Simulation summary

HSE06+SOC run on GaCuTeSe (No. 9), free holes finished: maximum power factor per unit relaxation time (PF/τ) at 300 K = 5.9 ×10¹⁰ W/(m K² s), maximum power factor per unit relaxation time (PF/τ) at 600 K = 23 ×10¹⁰ W/(m K² s), maximum power factor per unit relaxation time (PF/τ) at 900 K = 45 ×10¹⁰ W/(m K² s)